Simulation summary

Compound; Space group; System; Method; γel [mJ/(mol K²)]
Ir2Ni; Immm; -; PBEsol+DMFT; 8.193
Sc3MnIn2; P4/mmm; -; PBEsol+DMFT; 24.114
NbCu7; #225; on the lattice of CrCu7; PBEsol+DMFT; 36.664
epsilon-tricobalt nitride (Co3N); -; -; PBEsol+DMFT; 44.60